r²SCAN+rVV10 predicts that C$_{13}$H$_{11}$N$_{3}$O$_{3}$ (space group Pc) has a V/N of 9.3 Å³/atom.
r2SCAN meta-GGA predicts that PtGa$_{2}$Al$_{6}$ (space group Immm) has a density of states at the Fermi level of 0.22 per eV per atom.
r²SCAN+rVV10 gives C₃H₃AgN₂O₃S (space group P2₁/c) an incompressibility of 35 GPa.
r2SCAN meta-GGA gives Na$_{4}$NbO$_{4}$ (space group I-42m) a plasma energy (minimum over polarisation directions) of 2.51 eV, an E$_{p}$,mid/E$_{p}$,max of the three principal plasma energies of 1, a fraction of incident solar radiation absorbed by a flat surface of 69 %, a visible light transmission (VLT) at 10 nm film thickness of 91 %, a negative of the ratio of the real to the imaginary part of the permittivity at 633 nm of 0.10 and a 633 nm reflectivity of 24 %.
r2SCAN meta-GGA gives a (100) slab of cubic antiperovskite Na$_{3}$OCl (outermost layer half a plane of NaCl, subsurface Na$_{2}$O, from the bulk band edges) a VBM depth below vacuum of 3.74 eV.
r2SCAN meta-GGA gives K$_{2}$LiGa$_{3}$F$_{12}$ (space group R-3m) a NN Ga–F separation of 1.82 angstrom, a NN Li–F separation of 2.02 angstrom and a NN K–F separation of 2.82 angstrom.
GGA-PBEsol gives In$_{4}$P$_{2}$AsSb (space group P3m1) (at 2 GPa) a minimum optical phonon frequency ω$_{min}$ at the Γ point (imaginary modes negative) of 26.11 cm^-1.
HSE06+D3 gives GaAsHBr (space group P3m1) a V/N of 22.1 Å³/atom.